[r²SCAN] Ba2Co3IrCu2 in Pm, no. 6: mean Ir–neighbor distance (6 nearest neighbors) = 2.464 Å, mean Co–neighbor distance (6 nearest neighbors) = 2.435 Å